First-principles data

* MgO(100)/NaMgAs(001): r²SCAN+rVV10 work of separation 0.393 J/m², shortest distance across 2.46 Å, interface dipole 0.0643 eV
* CaF2(110)/KCl(110): r²SCAN+rVV10 work of separation 0.369 J/m², shortest distance across 2.57 Å, interface dipole -0.524 eV